Calculated properties

tetragonal ordered BeTe0.25S0.75 (I-42m, #121), temperature: 300
functional: r²SCAN+rVV10
largest eigenvalue of κ_lat (r2SCAN, phonon BTE, T = 300 K): 40.33 W/m-K
mean κ_lat at 300 K with no phonon–isotope scattering (r2SCAN phonon BTE): 45.15 W/m-K
four-phonon scattering rate of heat-carrying phonons normalized to their total rate at 300 K (Boltzmann equation, r2SCAN functional): 3.5 %
phonon mean free path at 50% cumulative lattice thermal conductivity at 300 K (BTE, r2SCAN): 246.3 nm
lattice thermal conductivity κa at 300 K from r2SCAN BTE calculations: 40.33 W/m-K
b-axis κl at T = 300 K obtained by solving the BTE with the r²SCAN functional: 40.33 W/m-K

coesite (O2Si)
functional: r²SCAN
largest eigenvalue of κ_lat (r2SCAN, phonon BTE, T = 300 K): 11.65 W/m-K
κL(isotopically pure)/κL(natural) − 1 (r2SCAN, 300 K): 0.27 %